Computed values

compound, symmetry, theory, remark, result
Ti2Sn3, P4/m, GGA-PBEsol, -, unit cell volume 201.1 Å³; number of formula units Z 2
Mo1 N4 Ta1 W2, Pmm2, vdW-DF2, -, unit cell volume (Z = 1) 89.59 Å³; volume per atom 11.20 Å³
Cs2 Ge1 P2, Ibam, PET-MAD-S 1.6 (machine-learned potential), -, unit cell volume (Z = 4) 686.4 Å³
Al1 B5 N6, Pm, vdW-DF-C09, doubtful: it relaxed to a cell whose proportions differ from the given one's by over 8%, unit cell volume 102.9 Å³; number of formula units Z 1
Pb3SnTi2O9, Cm, MACE-MPA-0+D3(BJ) (machine-learned potential), -, unit cell volume 392.4 Å³; number of atoms in the cell 30; volume per atom 13.08 Å³
Na4 O4 Sn1, P-1, r²SCANh, -, unit cell volume 265.0 Å³; number of atoms in the cell 18
B1 Rh6 Sc2, Fm-3m, DFT-LDA, -, unit cell volume 486.6 Å³; number of atoms in the cell 36
Ba1 Li1 P1, P-62m, GGA-PBE, -, unit cell volume 238.7 Å³; number of atoms in the cell 9
Cs2CaCl2I2, I4/mmm, PET-OMat-S (machine-learned potential), -, unit cell volume 598.0 Å³; number of formula units Z 2
Li1 Ru2 Sc4, R-3m, r2SCAN meta-GGA, -, unit cell volume (hexagonal axes) 397.2 Å³; number of formula units Z 3
K1 O6 Rb1 Sb2, P4/mmm, GGA-PBE, -, unit cell volume (10 atoms) 140.1 Å³
Bi1 Mg1 Na1, F-43m, r2SCAN meta-GGA, -, unit cell volume (Z = 4) 352.5 Å³
Cr1 Hf1 P1, P-62m, r2SCAN meta-GGA, -, unit cell volume (9 atoms) 127.1 Å³
Ga1 In1 P1 Sb1, P3m1, GGA-PBE, -, unit cell volume (4 atoms) 112.3 Å³; volume per atom 28.08 Å³
Cs1 Sb2 Se4, P-1, r²SCAN+rVV10, -, unit cell volume 434.8 Å³; number of atoms in the cell 14
Al1 Cu1 Se1 Te1, I2_12_12_1, DFT-LDA, -, unit cell volume (Z = 4) 373.0 Å³; volume per atom 23.31 Å³